CaHf2N3 in Pnma | DFT (r2SCAN) | cell volume: 294.5 Å³ | number of atoms in the cell: 24
Cd2H4MgO5 in P-3m1 | r2SCAN+D3 | cell volume (Z = 1): 115.7 Å³
In2O7Si2 in C2/m | DFT (r2SCAN) | cell volume (22 atoms): 263.8 Å³
Pb2HgSnS4 in Pmm2 | DFT (PBEsol) | cell volume: 190.1 Å³ | number of formula units Z: 1
Hg3SeTe2 in C222 | Stillinger-Weber (force field) | cell volume: 762.5 Å³ | number of atoms in the cell: 24
rubidium aluminum oxide (RbAlO2) in Fd-3m | DFT (r2SCAN) | cell volume (32 atoms): 516.8 Å³
rubidium silver copper sulfide (RbAg2CuS2) in I4/mmm | optB88-vdW | cell volume (12 atoms): 300.5 Å³
CaVO3 in Cmcm | hybrid DFT (HSE06) | cell volume: 332.8 Å³ | number of formula units Z: 4 | volume per atom: 16.64 Å³
Mo2Se3Te5W2 in Pm | optB88-vdW | cell volume: 303.0 Å³ | number of formula units Z: 1 | volume per atom: 25.25 Å³
MnNiAg2 in P4/mmm | DFT (LDA) | cell volume: 55.65 Å³ | number of formula units Z: 1
ordered Cd0.2Zn0.8Se0.8S0.2 in Imm2 | r2SCAN+rVV10 | cell volume: 457.4 Å³ | number of atoms in the cell: 20
iron indium tin selenide (FeIn31Sn16Se16) in P2 | r2SCAN+rVV10 | cell volume (Z = 1): 2059 Å³
magnesium lead mercury selenide (Mg2PbHg4Se7) in R3m | PET-OMat-S (machine-learned potential) | cell volume (hexagonal axes, 42 atoms): 1298 Å³
intermetallic Nb2InSn in Imm2 | DFT (r2SCAN) | cell volume (Z = 18): 1477 Å³ | volume per atom: 20.51 Å³
WSb2F in C2/m | r2SCAN+rVV10 | cell volume (Z = 24): 2158 Å³
KBiHf2O6 in R3 | DFT (r2SCAN) | cell volume (hexagonal axes): 422.1 Å³ | number of formula units Z: 3
magnesium mercury zinc telluride (MgHg2ZnTe4) in P3m1 | r2SCAN0 | cell volume: 261.7 Å³ | number of formula units Z: 1
cobalt iron fluoride (CoFeF4) in Cmmm | DFT (PBE) | cell volume (Z = 2): 147.3 Å³
gold scandium ruthenium oxide (Au2ScRuO6) in P-1 | DFT (r2SCAN) | cell volume: 331.8 Å³ | number of formula units Z: 2
yttrium manganese nickel silicide (Y2Mn2NiSi3) in P4/nmm | DFT (PBEsol) | cell volume (Z = 2): 254.9 Å³
LiNbO3-type LiO3Ta | DFT (PBE) | cell volume (hexagonal axes): 327.3 Å³ | number of atoms in the cell: 30 | volume per atom: 10.91 Å³
rhodium niobium oxide (RhNb2O7) in P4/mbm | r2SCAN+rVV10 | cell volume: 254.4 Å³ | number of atoms in the cell: 20
Hg2CdSe2S in Imm2 | r2SCAN+rVV10 | cell volume (12 atoms): 331.3 Å³
As2Se3 in Pna21 | r2SCAN+D4 | cell volume: 568.6 Å³ | number of formula units Z: 4